DFT results

Calculations on CdZnMnTe₃ (space group Imm2) with r2SCAN+rVV10 yield a magnetic moment of 0.00 μB per atom.